Simulation summary

We ran MACE-MPA-0 (machine-learned potential) on AgNa2AsS4 in I-4 and found that its elastic stiffness coefficient c44 is 9.78 GPa, its Poisson's ratio νH in the Hill approximation is 0.338, its isotropic aggregate VP is 3.530 km s⁻¹, its transverse sound velocity vt of the polycrystalline aggregate is 1.745 km s⁻¹ and its θD from the mean sound velocity is 203.5 K. We ran MACE-MPA-0 (machine-learned potential) on Pb4Ni3 in R-3m and found that its elastic stiffness coefficient c44 is 41.24 GPa, its Poisson's ratio νH in the Hill approximation is 0.332, its isotropic aggregate VP is 3.062 km s⁻¹, its transverse sound velocity vt of the polycrystalline aggregate is 1.536 km s⁻¹ and its θD from the mean sound velocity is 184.5 K. When Li6Ta7 in R-3m is calculated with PET-OMAD-S (machine-learned potential), the elastic stiffness coefficient c44 is 28.89 GPa, the Poisson's ratio νH in the Hill approximation is 0.364, the isotropic aggregate VP is 3.534 km s⁻¹, the transverse sound velocity vt of the polycrystalline aggregate is 1.633 km s⁻¹ and the θD from the mean sound velocity is 220.0 K. When Ga5P2As2Sb in R3m is calculated with GFN1-xTB (tight binding), the elastic stiffness coefficient c44 is 25.05 GPa, the Poisson's ratio νH in the Hill approximation is 0.334, the HV (empirical estimate) is 3.428 GPa, the isotropic aggregate VP is 4.416 km s⁻¹, the transverse sound velocity vt of the polycrystalline aggregate is 2.207 km s⁻¹ and the θD from the mean sound velocity is 254.5 K. When SnCu2MgTe4 in I-42m is calculated with PET-OMat-S (machine-learned potential), the elastic stiffness coefficient c44 is 23.49 GPa, the Poisson's ratio νH in the Hill approximation is 0.323, the isotropic aggregate VP is 3.516 km s⁻¹, the transverse sound velocity vt of the polycrystalline aggregate is 1.797 km s⁻¹ and the θD from the mean sound velocity is 191.4 K. We ran SevenNet-0 (machine-learned potential) on Zn4Hg3CdTe8 in P3m1 and found that its elastic stiffness coefficient c44 is 9.74 GPa, its Poisson's ratio νH in the Hill approximation is 0.370, its isotropic aggregate VP is 2.799 km s⁻¹, its transverse sound velocity vt of the polycrystalline aggregate is 1.271 km s⁻¹ and its θD from the mean sound velocity is 133.1 K. When CdAgCuAuSc4 in R-3m (2:2 superlattice) is calculated with SevenNet-0 (machine-learned potential), the elastic stiffness coefficient c44 is 10.80 GPa, the Poisson's ratio νH in the Hill approximation is 0.435, the isotropic aggregate VP is 3.724 km s⁻¹, the transverse sound velocity vt of the polycrystalline aggregate is 1.263 km s⁻¹ and the θD from the mean sound velocity is 157.6 K. When lithium gallium sulfide (LiGaS2) in I-42d is calculated with PET-OMat-S (machine-learned potential), the elastic stiffness coefficient c44 is 35.14 GPa, the Poisson's ratio νH in the Hill approximation is 0.270, the isotropic aggregate VP is 5.152 km s⁻¹, the transverse sound velocity vt of the polycrystalline aggregate is 2.892 km s⁻¹ and the θD from the mean sound velocity is 350.2 K. When Al4CuRu in P4/mcc is calculated with PET-MAD-S 1.6 (machine-learned potential) (remark: doubtful), the elastic stiffness coefficient c44 is 51.58 GPa, the Poisson's ratio νH in the Hill approximation is 0.269, the isotropic aggregate VP is 6.580 km s⁻¹, the transverse sound velocity vt of the polycrystalline aggregate is 3.701 km s⁻¹ and the θD from the mean sound velocity is 482.2 K. We ran GFN1-xTB (tight binding) on Al4BP5 in R3m and found that its elastic stiffness coefficient c44 is 35.46 GPa, its Poisson's ratio νH in the Hill approximation is 0.298, its HV (empirical estimate) is 5.728 GPa, its isotropic aggregate VP is 7.544 km s⁻¹, its transverse sound velocity vt of the polycrystalline aggregate is 4.048 km s⁻¹ and its θD from the mean sound velocity is 498.9 K. When Hg3S2Se in P-4m2 is calculated with PET-OMat-S (machine-learned potential), the elastic stiffness coefficient c44 is 24.67 GPa, the Poisson's ratio νH in the Hill approximation is 0.341, the isotropic aggregate VP is 3.044 km s⁻¹, the transverse sound velocity vt of the polycrystalline aggregate is 1.496 km s⁻¹ and the θD from the mean sound velocity is 164.2 K. We ran PBEsol on AlCu2Nb in P4/mmm and found that its elastic stiffness coefficient c44 is 124.0 GPa, its Poisson's ratio νH in the Hill approximation is 0.326, its isotropic aggregate VP is 5.699 km s⁻¹, its transverse sound velocity vt of the polycrystalline aggregate is 2.894 km s⁻¹ and its θD from the mean sound velocity is 403.9 K. When Ga3Ca4LiN6 in Im-3m is calculated with LDA, the elastic stiffness coefficient c44 is 31.48 GPa, the Poisson's ratio νH in the Hill approximation is 0.287, the isotropic aggregate VP is 5.906 km s⁻¹, the transverse sound velocity vt of the polycrystalline aggregate is 3.226 km s⁻¹ and the θD from the mean sound velocity is 434.2 K. When LiCaSeF in P4/nmm (fixed SrLiSeF cell) is calculated with PET-MAD-S 1.6 (machine-learned potential), the elastic stiffness coefficient c44 is 9.77 GPa, the Poisson's ratio νH in the Hill approximation is 0.291, the isotropic aggregate VP is 4.246 km s⁻¹, the transverse sound velocity vt of the polycrystalline aggregate is 2.306 km s⁻¹ and the θD from the mean sound velocity is 286.2 K. We ran PET-MAD-S 1.6+D3(BJ) (machine-learned potential) on Cs2SnCl4I2 in I4/mmm and found that its elastic stiffness coefficient c44 is 10.24 GPa, its Poisson's ratio νH in the Hill approximation is 0.271, its isotropic aggregate VP is 2.441 km s⁻¹, its transverse sound velocity vt of the polycrystalline aggregate is 1.369 km s⁻¹ and its θD from the mean sound velocity is 138.8 K. We ran MACE-MPA-0 (machine-learned potential) on PtTa3S4Te4 in R3m and found that its elastic stiffness coefficient c44 is 15.29 GPa, its Poisson's ratio νH in the Hill approximation is 0.355, its isotropic aggregate VP is 2.969 km s⁻¹, its transverse sound velocity vt of the polycrystalline aggregate is 1.407 km s⁻¹ and its θD from the mean sound velocity is 162.8 K. When Co3MoTi4 in P4/mmm is calculated with PET-OMat-S (machine-learned potential), the elastic stiffness coefficient c44 is 47.60 GPa, the Poisson's ratio νH in the Hill approximation is 0.353, the isotropic aggregate VP is 5.763 km s⁻¹, the transverse sound velocity vt of the polycrystalline aggregate is 2.746 km s⁻¹ and the θD from the mean sound velocity is 382.9 K. We ran r2SCAN on Heusler Rh2CuSn in Fm-3m and found that its elastic stiffness coefficient c44 is 108.8 GPa, its Poisson's ratio νH in the Hill approximation is 0.337, its isotropic aggregate VP is 5.189 km s⁻¹, its transverse sound velocity vt of the polycrystalline aggregate is 2.572 km s⁻¹ and its θD from the mean sound velocity is 351.4 K. We ran PET-OMAD-S (machine-learned potential) on GeSc2S4 in I-4m2 and found that its elastic stiffness coefficient c44 is 29.61 GPa, its Poisson's ratio νH in the Hill approximation is 0.258, its isotropic aggregate VP is 6.029 km s⁻¹, its transverse sound velocity vt of the polycrystalline aggregate is 3.441 km s⁻¹ and its θD from the mean sound velocity is 420.0 K. When RuV5Si2 in P-4m2 is calculated with PET-OMat-S (machine-learned potential), the elastic stiffness coefficient c44 is 100.8 GPa, the Poisson's ratio νH in the Hill approximation is 0.276, the isotropic aggregate VP is 7.229 km s⁻¹, the transverse sound velocity vt of the polycrystalline aggregate is 4.021 km s⁻¹ and the θD from the mean sound velocity is 567.3 K. We ran PET-MAD-S 1.6 (machine-learned potential) on RuHfTi4 in P4/mmm and found that its elastic stiffness coefficient c44 is 72.69 GPa, its Poisson's ratio νH in the Hill approximation is 0.279, its isotropic aggregate VP is 4.812 km s⁻¹, its transverse sound velocity vt of the polycrystalline aggregate is 2.665 km s⁻¹ and its θD from the mean sound velocity is 341.9 K. When PbBi2ZnO6 in R3 is calculated with MACE-MPA-0 (machine-learned potential), the elastic stiffness coefficient c44 is 15.86 GPa, the Poisson's ratio νH in the Hill approximation is 0.405, the isotropic aggregate VP is 3.106 km s⁻¹, the transverse sound velocity vt of the polycrystalline aggregate is 1.242 km s⁻¹ and the θD from the mean sound velocity is 170.4 K. When MnPtNi2 in I-4m2 is calculated with SevenNet-0 (machine-learned potential) (remark: not the ground state), the elastic stiffness coefficient c44 is 43.14 GPa, the maximum zone-centre phonon frequency ω_max of the modelled cell is 199.8 cm-1, the Poisson's ratio νH in the Hill approximation is 0.377, the isotropic aggregate VP is 3.809 km s⁻¹, the transverse sound velocity vt of the polycrystalline aggregate is 1.693 km s⁻¹ and the θD from the mean sound velocity is 243.8 K. We ran MACE-MPA-0 (machine-learned potential) on ZnIr2V in P4/mmm and found that its elastic stiffness coefficient c44 is 121.7 GPa, its Poisson's ratio νH in the Hill approximation is 0.320, its isotropic aggregate VP is 4.837 km s⁻¹, its transverse sound velocity vt of the polycrystalline aggregate is 2.491 km s⁻¹ and its θD from the mean sound velocity is 344.2 K.